Computed values

DFT-r2SCAN gives Y3Fe2C3 (yttrium iron carbide) (I4/mmm, #139) a magnetic moment of 0.00 μB/atom.
r2SCAN+U predicts that Li2CoSiO4 (Pmn21, #31) has a formation energy of -2.45 eV/atom.